## Al6As5Sb [Pmm2], neutral Sb interstitial, 48-atom cell, from the pure elements
DFT-PBEsol results
formation energy: 3.57 eV